Computed values

Within PBEsol, titanium at the nickel position (Ti_{Ni}) in B2 nickel monoaluminide (1 out of 16) is found to have a substitution energy of 1.92 eV.